{"compound": "Cr3K4O6Cl7", "space_group": "C2/m", "method": "r²SCAN", "mass per unit volume [g/cm^3]": 2.13, "E_coh [eV atom⁻¹]": 3.84}
{"compound": "BiVO4", "space_group": "Cmc21", "method": "GGA-PBE", "mass per unit volume [g/cm^3]": 6.73, "formation energy ΔE_cp relative to the most competing phases [meV/atom]": 126, "E_coh [eV atom⁻¹]": 5.25, "experiment": "BiVO4 (pucherite, Pbcn): density 6.57 g/cm³ (calculated from X-ray cell)"}
{"compound": "Ag3LaO6", "space_group": "C2/m", "method": "r²SCAN+rVV10", "mass per unit volume [g/cm^3]": 6.50, "E_coh [eV atom⁻¹]": 4.12}
{"compound": "cubic Na3SbSe4", "system": "+1.5% biaxial strain in the (001) plane", "method": "r²SCAN", "mass per unit volume [g/cm^3]": 3.943, "mean NN distance [Å]": 2.718, "smallest first-neighbour distance of antimony [Å]": 2.494, "longest center-to-vertex distance in the Sb coordination polyhedron [Å]": 2.494}
{"compound": "ZrHg", "space_group": "P4/mmm", "method": "GGA-PBE", "mass per unit volume [g/cm^3]": 11.28, "formation energy ΔE_cp relative to the most competing phases [meV/atom]": -57, "E_coh [eV atom⁻¹]": 3.38, "total DOS at the Fermi energy [per eV per atom]": 1.07}
{"compound": "Al2BiNaO6", "space_group": "R3", "method": "r²SCAN", "mass per unit volume [g/cm^3]": 5.97, "formation energy ΔE_cp relative to the most competing phases [meV/atom]": 92, "E_coh [eV atom⁻¹]": 4.96}
{"compound": "WVCrO6", "space_group": "P42nm", "method": "r²SCAN+U", "mass per unit volume [g/cm^3]": 6.71}
{"compound": "CdBaGe", "space_group": "Pnma", "method": "GGA-PBE", "mass per unit volume [g/cm^3]": 6.18, "formation energy ΔE_cp relative to the most competing phases [meV/atom]": -28, "E_coh [eV atom⁻¹]": 2.61, "total DOS at the Fermi energy [per eV per atom]": 0.069}